Computed values

compound; space group; case; theory; result; experimental value
CaF2; Fm-3m; -1.5% biaxial strain in the (001) plane, other dimensions held; hybrid DFT (HSE06); calculated energy band gap 9.64 eV; unstrained CaF2 (Fm-3m): band gap 12.5 eV
Sc3Be8Si2P6; P-3m1; -; DFT (r2SCAN); net spin moment 0.00 μB per atom; -
Pd3Te2; R32; -; r2SCAN, from the optical spectrum; plasma frequency of the conduction electrons 3.73 eV; -
TaSiI4Cl4; Pm; -; hybrid DFT (HSE06); calculated energy band gap 2.27 eV; -
CdTeO₄; #13; -; hybrid DFT (HSE06); "calculated smallest direct band-gap energy Eg,dir 2.86 eV; density 6.58 g/cm^3; decomposition energy (negative if stable) 21 meV/atom"; -
TiZrC₂; #141; lattice parameters set to HfZrC₂ values; DFT (r2SCAN); density of states within about 0.2 eV of the Fermi energy 0.136 states/eV per atom; -
YAl₆SiP₈; #156; -; a learned potential, Reuss's bound at 300 K, on a structure that the potential relaxed and DFT didn't; KR (300 K, MLIP) 88.2 GPa; -
CsNi2CoO6; P-31m; temperature: 300; Boltzmann equation in PET-MAD, on a structure that the potential relaxed and DFT didn't; "relative weight of the Wigner coherence term in κ_lat at 300 K (BTE with an ML interatomic potential) 2 %; four-phonon scattering rate normalized to the total rate for heat-carrying phonons at 300 K (BTE with MLP force constants) 4 %; mean free path above which phonons carry half of the heat at 300 K (Boltzmann transport, machine-learned potential) 48.0 nm"; -